Computed values

normal spinel zinc ferrite / r2SCAN+U / total magnetic moment per atom 0.0 μ_B/atom
TlAgHfSe3 [P21/m] / r2SCAN+rVV10 / Vzz(Tl) -4.73 ×10²¹ V/m² / asymmetry parameter of the electric field gradient at Tl 0.72 / Vzz(Ag) -1.59 ×10²¹ V/m² / asymmetry parameter of the electric field gradient at Ag 0.70 / Vzz(Hf) -9.33 ×10²¹ V/m² / asymmetry parameter of the electric field gradient at Hf 0.65
Ba2Ag3GaAl4 intermetallic [P-4m2, No. 115] / r2SCAN / Vzz(Ba) 3.11 ×10²¹ V/m² / asymmetry parameter of the electric field gradient at Ba 0.65 / Ba quadrupolar coupling constant CQ (absolute value) 17.7 MHz / Ba NQR frequency ν_NQR (highest line) 9.47 MHz / Vzz(Ga) -4.63 ×10²¹ V/m² / asymmetry parameter of the electric field gradient at Ga 0.00
Mg8NiIr2 intermetallic [C2/m, No. 12] / r2SCAN / CIELAB lightness L* 82 / a* value 2 / b* (CIELAB color) 4 / CIELAB chroma 5
NaSr2PuTe4 (sodium strontium plutonium telluride) [P2/m, No. 10] / r2SCAN+rVV10 shifted to the HSE06 gap / computed blueshift of the absorption onset from the bandgap 0.19 eV / direct-transition absorption onset at α = 10 × 10⁴ cm⁻¹ 3.09 eV / absorption coefficient at 589 nm from direct transitions 2.5 per μm / maximum theoretical PV efficiency for a 0.5-micrometer-thick absorber (direct absorption only) 23.4 %
a-B0.7Al0.3O1.5/4H-SiC interface / dielectric-dependent PBE0 (remark: a learned potential made the glass) / computed insulator bandgap Eg 9.243 eV
VIr2Ga [Fm-3m] / PBEsol+DMFT / largest paramagnetic-state d-shell local moment at long times 1.468 Bohr magnetons / largest instantaneous d-shell magnetic moment 2.197 Bohr magnetons / mass enhancement factor 1.894
Ag4CdHgBr8 [Amm2] / MN15-L / computed energy gap 1.7 eV
BaSiN2 [Cmce] / r2SCAN shifted to the HSE06 gap / na(589 nm) 2.23 / index of refraction for b-polarized light (589 nm) 2.21 / index of refraction along c at a wavelength of 589 nm 2.23
Sc3Pt2Ga intermetallic [P4/mmm, No. 123] / r2SCAN / cell volume per atom 18 Å³/atom
Hg3GeO2F6 [P-3m1, No. 164] / r2SCAN+rVV10 / cell volume per atom 16 Å³/atom
alpha-strontium cyanamide, nitrogen self-interstitial / r2SCAN with HSE06 band edges / 0–0 transition energy for hole capture starting from charge state -1 2.66 eV / lattice relaxation energy for hole capture by the -1 charge state 1.91 eV